Task: estimate the DFT-r2SCAN result for CeTcPH (#129).
Answer: magnetisation 0.18 T and spin polarisation at Fermi level 36 %